Calculated properties

triclinic Bi3In5S12 (P-1), (100) facet / r2SCAN / surface formation energy 0.3 J/m^2
orthorhombic Sc2YZn (Immm), (011) facet, top layer half a plane of Y, then Sc / r2SCAN / surface formation energy 1.4 J/m^2
orthorhombic Co5Fe2Ge (Pbam), (010) facet / r2SCAN / surface formation energy 1.9 J/m^2
monoclinic Ca3La2Si4 (P21/c), (11-1) facet, top layer half a plane of Ca, then La / r2SCAN / surface formation energy 1.0 J/m^2